compound & symmetry & case & method & remark & result & lab value \\
\hline
CaGa4O7 & Pmn21 & - & r²SCAN shifted to the HSE06 gap & - & refractive index at 589 nm (along a) 1.76; refractive index at 589 nm (along b) 1.74; refractive index at 589 nm (along c) 1.74 & - \\
AgGeF5 & C2/c & - & r2SCAN & - & vibrational free energy (50 K) 53 meV/atom; vibrational free energy (100 K) 49 meV/atom; vibrational free energy (200 K) 34 meV/atom; vibrational free energy (298 K) 11 meV/atom; vibrational free energy (600 K) -100 meV/atom; vibrational free energy (1000 K) -304 meV/atom & - \\
L1₁-ordered PtCu & - & - & r2SCAN & - & density of states within about 0.2 eV of the Fermi level 0.390 states/eV per atom; mean Fermi velocity 8.021 10⁵ m/s; Drude plasma energy (mean over directions) 7.143 eV; Drude plasma energy (in the basal plane) 7.981 eV; Drude plasma energy (along c) 5.070 eV; resistivity times mean free path, ρλ (mean over directions) 8.351 10⁻¹⁶ Ω m² & - \\
WTi3Si4 & Pmm2 & - & HSE06 & - & density of states within about 0.2 eV of the Fermi level 0.327 states/eV per atom & - \\
Li3AlN2 & Ia-3 & point defect V_{N}, site at 0 0 0, multiplicity 8, Wyckoff letter a & DD-RSH-CAM & - & transition level above valence band (+3/+2) 0.86 eV; transition level below conduction band (+3/+2) 4.30 eV; transition level above valence band (+2/+1) 1.58 eV; transition level below conduction band (+2/+1) 3.58 eV; transition level above valence band (+1/0) 4.63 eV; transition level below conduction band (+1/0) 0.53 eV & - \\
NbGa3(001)/BaMg2As2(0001) interface & - & - & r²SCAN+rVV10 & this method failed a lab check: work of separation & work of separation 1.23 J/m² & - \\
MgAg7Al4 & P-3m1 & - & r2SCAN & - & formation energy -0.1 eV/atom & - \\
BaRhRuO6 & P312 & - & r2SCAN & - & mean on site force constant (Ba) 68 N/m; mean on site force constant (Rh) 556 N/m; mean on site force constant (Ru) 545 N/m; mean on site force constant (O) 196 N/m & - \\
K3SbSe3 & R3m & - & PBEsol & - & lowest optical phonon at the zone centre (negative if imaginary) 63.59 cm⁻¹; mean electronic relative permittivity 4.847; long-wavelength refractive index (mean over directions) 2.202; birefringence (extraordinary less ordinary index) -0.300 & - \\
Ba5Zn2(BO3)4F2 & C2/c & n-type conduction & HSE06 + spin-orbit coupling & - & Seebeck coefficient at 900 K (doping 1e+18 per cm³) -557 μV/K; Seebeck coefficient at 900 K (doping 1e+19 per cm³) -360 μV/K; Seebeck coefficient at 900 K (doping 1e+20 per cm³) -171 μV/K & - \\
TeSe2 & C2/m & - & r²SCAN + spin-orbit coupling & - & valence spin splitting 0.00 meV; valence spin splitting coefficient α 0.00 eV Å; conduction spin splitting 0.00 meV; conduction spin splitting coefficient α 0.00 eV Å & - \\
amorphous Si4O5N2 & - & W on Si's site & HSE06 & this method missed its lab check in oxides; a learned potential made the glass; HSE06 spreads holes too much in silica & standard deviation over sites of the vertical level above valence band (charge +2 to +1) 0.76 eV; standard deviation over sites of the vertical level above valence band (charge +1 to 0) 0.50 eV; standard deviation over sites of the vertical level above valence band (charge 0 to +1) 0.56 eV; standard deviation over sites of the vertical level above valence band (charge 0 to -1) 0.50 eV; standard deviation over sites of the vertical level above valence band (charge -1 to 0) 0.77 eV & - \\
LiGaSiF6 & P312 & - & r2SCAN & - & volume 13 Å³/atom & - \\
ZrTa2C2 & Immm & - & r2SCAN & - & mean interband ε2 from 800 to 2500 nm 22 & - \\
Sb6S3Se2Te4 & Cm & pressurized to 3 GPa & r²SCAN+D3(BJ) & - & lowest optical phonon at the zone centre (negative if imaginary) 25.95 cm⁻¹ & - \\
BaGeS2 & P2_1/c & hole carriers & r²SCAN + spin-orbit coupling & - & Seebeck coefficient at 300 K (doping 1e+18 per cm³) 559 μV/K; Seebeck coefficient at 300 K (doping 1e+19 per cm³) 361 μV/K; Seebeck coefficient at 300 K (doping 1e+20 per cm³) 170 μV/K; Seebeck coefficient at 300 K (doping 1e+21 per cm³) 45 μV/K & - \\
Zr3InN & Cmcm & - & r2SCAN & - & phonon energy below which half of the resistivity at 77 K lies 16 meV & - \\
Cs2Te & P4_2/mnm & - & r2SCAN & - & formation energy -1.1 eV/atom & Cs2Te (Pnma): formation enthalpy -361.42 kJ/mol (solution calorimetry) \\
ScPd2Cu & Fm-3m & - & r2SCAN & - & formation energy -0.6 eV/atom & - \\
Mg14SnSi & P-6m2 & - & r2SCAN & - & interband ε2 (3 eV) 5.3; interband ε2 (5 eV) 0.94 & - \\
Hf2Mn3Ir & R-3m & -1% biaxial strain parallel to (11-20) & PBEsol & not the ground state; doubtful & magnetic moment 0.3 μB/atom & - \\
CaMg2Te3 & Immm & - & PET-OMAD-S (machine-learned potential) & - & shear modulus (Hill average) 27.46 GPa; Young's modulus (Hill average) 68.23 GPa; Poisson's ratio (Hill average) 0.242; longitudinal speed of sound in a polycrystal 4.127 km/s; transverse speed of sound in a polycrystal 2.407 km/s; elastic Debye temperature 263.2 K & - \\
Na3NiRh3S8 & R-3m & - & r²SCAN shifted to the HSE06 gap & - & calculated onset above band gap 0.02 eV; onset of direct absorption at 10 per μm 1.91 eV; direct absorption at 589 nm 18 per μm; efficiency of an ideal solar cell 0.5 μm thick by direct absorption 32.1 % & - \\
CaSc2Te4 & P2/m & - & HSE06 + spin-orbit coupling & - & undoped conductivity over relaxation time (300 K) 3.4e-05 ×10¹⁸ per Ω m s; undoped conductivity over relaxation time (600 K) 0.019 ×10¹⁸ per Ω m s; undoped conductivity over relaxation time (900 K) 0.21 ×10¹⁸ per Ω m s & - \\